DFT results

Ba8Mg (I4/mmm, #139)
functional: r²SCAN
unit-cell volume (Z = 2): 1059 Å³

MnNiTe2 (R-3m)
functional: GGA-PBEsol
volume of the unit cell (hexagonal axes): 239.4 Å³
number of formula units Z: 3
volume per atom: 19.95 Å³

cesium strontium bromide (CsSrBr3) (Cm, #8)
functional: MACE-MPA-0 (machine-learned potential)
remark: doubtful
volume of the unit cell (Z = 2): 433.4 Å³
volume per atom: 43.34 Å³

tetradymite-type Sb2Te2Se (R-3m, #166)
functional: vdW-DF-cx
unit-cell volume (hexagonal axes): 451.6 Å³
number of atoms in the cell: 15
volume per atom: 30.11 Å³

Ti2GeSi3 (C2221, #20)
functional: r²SCAN
cell volume: 346.3 Å³
number of formula units Z: 4

In2Ga3As5 (R3m)
functional: AM05
unit cell volume (hexagonal axes): 750.9 Å³
number of formula units Z: 3

PtAg6 (R-3m, #166)
functional: r²SCAN
conventional cell volume (hexagonal axes, 21 atoms): 357.8 Å³

rock-salt ZrN (Fm-3m)
functional: AM05
conventional cell volume (8 atoms): 94.69 Å³

Cu7Te4 (P-3m1, #164)
functional: r²SCAN
unit-cell volume: 433.8 Å³
number of formula units Z: 2

Ag2AuAsS4 (Pmn21)
functional: r2SCAN+rVV10
volume of the conventional unit cell (16 atoms): 347.7 Å³
volume per atom: 21.73 Å³

rubidium ozonide (RbO3) (I4/mcm, #140)
functional: r²SCAN
unit-cell volume (32 atoms): 601.0 Å³

Au2GaSn2 (Cmc21, #36)
functional: r2SCAN+SOC
unit cell volume (Z = 4): 477.9 Å³
volume per atom: 23.90 Å³

PbZrN2 (P4/nmm, #129)
functional: GGA-PBEsol
cell volume (8 atoms): 128.6 Å³

Mg3NiAs2 (P-3m1, #164)
functional: r²SCAN
unit cell volume (Z = 1): 105.5 Å³

InGaAl6P4As4 (Imm2)
functional: PET-OMat-S+D3(BJ) (machine-learned potential)
cell volume V: 706.6 Å³
number of atoms in the cell: 32
volume per atom: 22.08 Å³

G-phase Sc6Ni16Si7
functional: r²SCAN
unit-cell volume: 1464 Å³
number of atoms in the cell: 116
volume per atom: 12.62 Å³

CaGa4O7 (Pmn21, #31)
functional: r²SCAN
unit-cell volume: 339.8 Å³
number of formula units Z: 2

Nb3Mo2WC2N4 (Cm, #8)
functional: HSE
unit cell volume (24 atoms): 249.4 Å³
volume per atom: 10.39 Å³

Sr6Si2SO (C2/m, #12)
functional: r²SCAN
unit cell volume (Z = 2): 594.0 Å³
volume per atom: 29.70 Å³

CuAuAgIn (I-4m2)
functional: AM05
unit cell volume: 131.4 Å³
number of formula units Z: 2
volume per atom: 16.42 Å³

Na3InI5Cl (P1, #1)
functional: r²SCAN
cell volume V (10 atoms): 359.5 Å³

indium(III) nitride (InN)
functional: GGA-PBE
unit cell volume: 64.37 Å³
number of formula units Z: 2
volume per atom: 16.09 Å³

delafossite silver indium oxide (R-3m, #166)
functional: BLYP
unit cell volume (hexagonal axes, Z = 3): 191.6 Å³
volume per atom: 15.97 Å³

rock-salt YS (Fm-3m)
functional: LDA
volume of the unit cell (Z = 4): 158.4 Å³